optB88-vdW predicts that hexagonal Al3Cu3Ni2 [No. 189] has a volume of the conventional unit cell of 101.5 Å³ and a number of formula units Z of 1.
MACE-MPA-0 (machine-learned potential) gives orthorhombic AgAu2Y3CdMg2 [No. 38] a volume of the conventional unit cell (Z = 2) of 419.8 Å³.
r2SCAN+rVV10 gives trigonal La2CaSe3 [No. 164] a volume of the conventional unit cell (6 atoms) of 164.4 Å³.
rVV10 gives trigonal Pd4Se7S [No. 156] a volume of the conventional unit cell of 248.6 Å³, a number of atoms in the cell of 12 and a volume per atom of 20.72 Å³.
Stillinger-Weber (force field) predicts that orthorhombic Cd3HgS4 [No. 38] has a volume of the conventional unit cell of 398.6 Å³ and a number of formula units Z of 2.
r2SCAN+U gives Li2Cr2B4O9(OH)3 [P1] a volume of the conventional unit cell (23 atoms) of 168.1 Å³.
SevenNet-0 (machine-learned potential) predicts that tetragonal Sn2SrCaO6 [No. 123] has a volume of the conventional unit cell of 136.7 Å³ and a number of atoms in the cell of 10.
GGA-PBEsol gives tetragonal NbLuO4 [No. 141] a volume of the conventional unit cell of 327.6 Å³ and a number of formula units Z of 4.